DFT results

LiZrPdAl intermetallic (space group F-43m) by r²SCAN → cell volume (Z = 4) 254.7 Å³
Be2SbF7 (space group C2/m) by r²SCAN → conventional cell volume 592.0 Å³, number of atoms in the cell 40